Calculated properties

compound, symmetry, method, result
Sr₂SiP₄, "I4̄2d, tetragonal", r2SCAN, magnetic moment per formula unit 0.00 μB
Y₂O₂(O₂), "C2/m, monoclinic", HSE06, total magnetic moment per formula unit 0.00 μB
Sr₁₀CoFe₄Mo₅O₃₀, "P1̄, triclinic", r2SCAN+U, net moment 0.00 μB/formula unit
ZrNbGa, "I4/mmm, tetragonal", r2SCAN, total magnetic moment per formula unit 0.00 μB